cubic PbTiO3 in Pm-3m, started as Pm-3m
functional: PBEsol
unit cell dimension a: 3.921 Å
calculated density: 8.346 g/cc
mean NN distance: 2.123 Å
shortest Pb–X distance (X any atom): 2.773 Å
experiment: a = 3.961 Å (cubic perovskite); PbTiO3 (P4mm): density 7.9 g/cm³ (single crystal)

Ti2HfCN2 in P-3m1
functional: r2SCAN
softest optical mode frequency at q = 0 (negative if unstable): 126.4 cm⁻¹

Zn4Au5Pd2Sc3 in R-3m
functional: r2SCAN
atomic volume: 16.7 Å^3/atom

RbBe2F5 in P321
functional: r2SCAN
clamped-ion dielectric permittivity ε(∞): 1.85

Sm3Mg2N5S2 in P4mm
functional: r2SCAN+rVV10
remark: 4f levels left out
theoretical E_gap: 0.24 eV

Al4CuNiPt2 in C2
functional: r2SCAN+SOC
D(E) averaged from about 0.4 eV below to about 0.4 eV above E_F: 0.288 states/eV per atom

Cu3Si5P8 in C2
functional: r2SCAN
magnetization M: 0.00 Bohr magnetons per atom

ZnPbS2 in P63mc
functional: PBEsol
remark: doubtful
direction-averaged optical dielectric constant: 7.675
mean long-wavelength refractive index: 2.770

Li2Mn3Sb2O12 in R-3
functional: r2SCAN
calculated density: 4.67 g/cc
E_hull (compound itself excluded from the hull): 97 meV per atom
energy of cohesion: 4.57 eV/atom

MnMoP in P-62m, j: 0.84, double counting: fixed, kelvin: 600
functional: PBEsol+DMFT at 600 K with J = 0.84 eV and a fixed double counting, paramagnetic
E_g (DMFT, paramagnetic): 0.0 eV
mass renormalisation factor within DMFT: 2.1
DMFT Sommerfeld coefficient C_el/T per formula unit: 28.6 mJ/(mol K²)
DMFT long-time local moment along one axis in the paramagnetic state, maximum over sites: 1.4 μ_B
maximum DMFT instantaneous local moment √⟨m_z²⟩: 2.36 μ_B

Al2Ga2GeO8(001) in C2/m, film 15.2 angstroms in thickness
functional: PBEsol
surface energy σ: 1.53 J/m^2

Pd3MgCa2 in R-3m
functional: PBEsol
square-wire resistivity ρ (w = 8 nm, T = 300 K): 19.5 micro-ohm cm

sinhalite (AlMgBO4)
functional: r2SCAN
ΔH_f: -3.03 eV/atom

BaGdCl5 in C2/c
functional: r2SCAN+rVV10
atomic volume: 25.6 Å^3/atom

inverse perovskite Sr3NSb
functional: LDA
atomic volume: 26.2 Å^3/atom

MgAgAs in F-43m
functional: PBE
calculated density: 5.40 g/cc
E_hull (compound itself excluded from the hull): 32 meV per atom
energy of cohesion: 2.65 eV/atom
total density of states (TDOS) at E_F: 0.006 per eV per atom